First-principles data

Compound & Space group & Method & Distance to the convex hull [meV atom⁻¹] & E$_{coh}$ per atom [eV/atom] & Crystal density [g/cm^3] & Formation energy per atom including spin-orbit coupling [eV/atom] \\
\hline
Hg1 O3 Rb1 Y1 & P2$_{1}$/m & r²SCAN & 23 & 4.46 & 6.03 & -2.157 \\